compound, symmetry, method, result
TiRuP, "P6̄2m, #189", r2SCAN meta-GGA, distance between the nearest ruthenium and phosphorus atoms 2.37 Å; distance between the nearest titanium and phosphorus atoms 2.60 Å
Zr3TlS, Cmcm, r2SCAN meta-GGA, distance between the nearest zirconium and sulfur atoms 2.47 Å; distance between the nearest zirconium and thallium atoms 2.99 Å
BaRh, P63/mmc, r2SCAN+rVV10, d_NN(Rh–Rh) 2.53 Å; distance between the nearest barium and rhodium atoms 3.27 Å
Ba3HfNb4O15, P4bm, r2SCAN meta-GGA, distance between the nearest niobium and oxygen atoms 1.86 Å; distance between the nearest hafnium and oxygen atoms 2.03 Å; distance between the nearest barium and oxygen atoms 2.75 Å
C12H12BF2N3O, P-1, r2SCAN+rVV10, distance between the nearest carbon and hydrogen atoms 1.08 Å; distance between the nearest carbon and oxygen atoms 1.30 Å; distance between the nearest carbon and nitrogen atoms 1.31 Å; d_NN(C–C) 1.36 Å; distance between the nearest boron and fluorine atoms 1.38 Å
Rh3Zn2Si2, R-3m, r2SCAN meta-GGA, distance between the nearest rhodium and silicon atoms 2.39 Å; distance between the nearest rhodium and zinc atoms 2.60 Å
K(H2)(SH), Pmc21, r2SCAN+rVV10, d_NN(H–H) 0.75 Å; distance between the nearest hydrogen and sulfur atoms 1.36 Å; distance between the nearest potassium and hydrogen atoms 3.00 Å
La4GaCBi, Cmcm, r2SCAN meta-GGA, distance between the nearest lanthanum and carbon atoms 2.39 Å; distance between the nearest lanthanum and gallium atoms 3.11 Å; distance between the nearest lanthanum and bismuth atoms 3.36 Å
La₄Sb₂Te, "I4̄2d, #122", r2SCAN+rVV10, distance between the nearest lanthanum and antimony atoms 3.20 Å; distance between the nearest lanthanum and tellurium atoms 3.21 Å
Mg2Ru2P, P4/mbm, r2SCAN meta-GGA, distance between the nearest ruthenium and phosphorus atoms 2.28 Å; distance between the nearest magnesium and ruthenium atoms 2.68 Å
BaMg₄Si₃, "P4/mmm, #123", r2SCAN meta-GGA, d_NN(Si–Si) 2.45 Å; distance between the nearest magnesium and silicon atoms 2.75 Å; distance between the nearest barium and silicon atoms 3.48 Å
Ba₂MgPd₄Sn₃, "P4̄m2, #115", r2SCAN meta-GGA, distance between the nearest palladium and tin atoms 2.70 Å; distance between the nearest magnesium and palladium atoms 2.74 Å; distance between the nearest barium and palladium atoms 3.56 Å
colquiriite-type LiCaNiF₆, -, r2SCAN+U, distance between the nearest nickel and fluorine atoms 1.90 Å; distance between the nearest lithium and fluorine atoms 2.00 Å; distance between the nearest calcium and fluorine atoms 2.27 Å
Mg₂MnTeO₆, "R3, #146", r2SCAN+U, distance between the nearest tellurium and oxygen atoms 1.92 Å; distance between the nearest magnesium and oxygen atoms 2.02 Å; distance between the nearest manganese and oxygen atoms 2.09 Å
CuCdCr4O8, I-4m2, r2SCAN+U, distance between the nearest chromium and oxygen atoms 1.96 Å; distance between the nearest copper and oxygen atoms 2.01 Å; distance between the nearest cadmium and oxygen atoms 2.11 Å
CsGdBeF₆, "P2₁/m, #11", r2SCAN meta-GGA, distance between the nearest beryllium and fluorine atoms 1.55 Å; distance between the nearest gadolinium and fluorine atoms 2.30 Å; distance between the nearest cesium and fluorine atoms 2.98 Å
BaInGa₃, "I4mm, #107", r2SCAN meta-GGA, d_NN(Ga–Ga) 2.68 Å; distance between the nearest indium and gallium atoms 2.75 Å; distance between the nearest barium and gallium atoms 3.55 Å
MoPd₃Pt₃, "P6₃/m, #176", r2SCAN meta-GGA, distance between the nearest molybdenum and palladium atoms 2.73 Å; distance between the nearest palladium and platinum atoms 2.74 Å
Rb₂NaHfOF₅, "I4mm, #107", r2SCAN meta-GGA, distance between the nearest hafnium and oxygen atoms 1.86 Å; distance between the nearest hafnium and fluorine atoms 2.05 Å; distance between the nearest sodium and fluorine atoms 2.28 Å; distance between the nearest rubidium and fluorine atoms 3.01 Å
Sc₅Ir₃, "C2/m, #12", r2SCAN meta-GGA, distance between the nearest scandium and iridium atoms 2.69 Å
Yb₂O₃, "Ia3̄, #206", r2SCAN meta-GGA, distance between the nearest ytterbium and oxygen atoms 2.20 Å
(NH₄)₂Cd₃(SO₄)₃(OH)₂·2H₂O, "Cmc2₁, #36", r2SCAN+rVV10, distance between the nearest hydrogen and oxygen atoms 0.97 Å; distance between the nearest nitrogen and hydrogen atoms 1.02 Å; distance between the nearest sulfur and oxygen atoms 1.47 Å; distance between the nearest cadmium and oxygen atoms 2.24 Å
Sr2CeOsO6, P21/c, r2SCAN meta-GGA, distance between the nearest osmium and oxygen atoms 1.97 Å; distance between the nearest cerium and oxygen atoms 2.23 Å; distance between the nearest strontium and oxygen atoms 2.55 Å
Ca₆ZnGa, "I4/mmm, #139", r2SCAN meta-GGA, distance between the nearest calcium and gallium atoms 3.17 Å; distance between the nearest calcium and zinc atoms 3.17 Å; d_NN(Ca–Ca) 3.49 Å
NaMgBi, "P4/nmm, #129", r2SCAN+rVV10, distance between the nearest magnesium and bismuth atoms 2.96 Å; distance between the nearest sodium and bismuth atoms 3.21 Å
SrZn2WN4, I-42m, r2SCAN meta-GGA, distance between the nearest tungsten and nitrogen atoms 1.87 Å; distance between the nearest zinc and nitrogen atoms 2.08 Å; distance between the nearest strontium and nitrogen atoms 2.52 Å
Rh₂GeP, "Pmc2₁, #26", r2SCAN meta-GGA, distance between the nearest rhodium and phosphorus atoms 2.30 Å; distance between the nearest rhodium and germanium atoms 2.44 Å
K6CdBr8, Fm-3m, r2SCAN+rVV10, distance between the nearest cadmium and bromine atoms 2.82 Å; distance between the nearest potassium and bromine atoms 3.24 Å
Ti₂CoIr, "P4/mmm, #123", r2SCAN meta-GGA, distance between the nearest titanium and cobalt atoms 2.59 Å; distance between the nearest titanium and iridium atoms 2.69 Å
V2FeNi6, C2/m, r2SCAN meta-GGA, distance between the nearest vanadium and nickel atoms 2.46 Å; d_NN(Ni–Ni) 2.47 Å; distance between the nearest vanadium and iron atoms 2.47 Å
Li₄PaHf₃S₈, "R3̄m, #166", r2SCAN meta-GGA, distance between the nearest lithium and sulfur atoms 2.54 Å; distance between the nearest hafnium and sulfur atoms 2.59 Å; distance between the nearest protactinium and sulfur atoms 2.71 Å
PuTiF₇, "P2₁, #4", r2SCAN meta-GGA, distance between the nearest titanium and fluorine atoms 1.85 Å; distance between the nearest plutonium and fluorine atoms 2.27 Å